DFT results

* Cu5O4F (Cmmm): r2SCAN (remark: the magnetic order is undecided) max. atomic moment 0.62 μB, saturation magnetization 0.19 T, magnitude of the spin polarisation of the Fermi-level density of states 9 %, ferromagnetic stabilization energy relative to the lowest competing magnetic order -47 meV per magnetic atom
* Y2Co2Pd (I4/mmm): PBEsol max. atomic moment 1.38 μB, saturation magnetization 0.00 T, magnitude of the spin polarisation of the Fermi-level density of states 0.00 %, ferromagnetic stabilization energy relative to the lowest competing magnetic order -5 meV per magnetic atom
* In4Os3TcO14 (R-3m): r2SCAN max. atomic moment 1.70 μB, saturation magnetization 0.05 T, ferromagnetic stabilization energy relative to the lowest competing magnetic order -32 meV per magnetic atom
* NiCoTe2 (P-3m1): r2SCAN max. atomic moment 1.45 μB, saturation magnetization 0.00 T, magnitude of the spin polarisation of the Fermi-level density of states 0.00 %